compound & symmetry & case & theory & refractive index at 589 nm including excitonic effects \\
\hline
orthorhombic Be2PN3 & #36 & - & G0W0+BSE & 2.126 \\
tetragonal LiInO2 & - & - & G0W0+BSE & 2.083 \\
cubic LiAlC & #216 & - & HSE06+BSE & 2.849 \\
orthorhombic Mg3ZnO4 & #65 & under 2 GPa pressure & HSE06+BSE & 1.907 \\
trigonal Ga5AlB2N8 & #156 & under 3 GPa pressure & HSE06+BSE & 2.329 \\
cubic AgMgRhH6 & #216 & - & HSE06+BSE & 2.560 \\